## Cu6Au2Ga (No. 12)
r²SCAN results
ε2^inter(0.5 eV): 108
ε2^inter(0.75 eV): 67
ε2^inter(1 eV): 40
ε2^inter(1.25 eV): 29
ε2^inter(1.5 eV): 20
ε2^inter(2 eV): 12

## C5H9N3 (No. 14)
r²SCAN+rVV10 shifted to the HSE06 gap results
refractive index n (λ → ∞): 1.70
high-frequency dielectric constant ε∞: 2.90
refractive index n (λ = 589 nm): 1.72
long-wavelength birefringence: 0.160
birefringence at 589 nm: 0.171
Abbe number: 49

## C10H10Br2CdN2 (Pnnm)
HSE06 results
theoretical smallest direct gap: 4.41 eV
theoretical E_gap with SO coupling: 3.96 eV

## K2AgVS4 (No. 70)
r²SCAN and r²SCAN+rVV10 results
remark: has imaginary modes
high-frequency dielectric constant ε∞: 4.61
ionic dielectric constant ε_ion: 2.77
optical index n: 2.15
linear birefringence: 0.355
electronic zero-frequency reflectivity R(0): 0.133
electronic dipole polarizability: 26.4 Å³ per formula unit